Computed values

Zn4P6N12Se [I-43m, #217], at T = 600 K | DFT-r2SCAN | ρc_v: 2.88 MJ/(m³ K) | cubic anharmonic force as a percentage of the harmonic force at classical thermal displacements: 16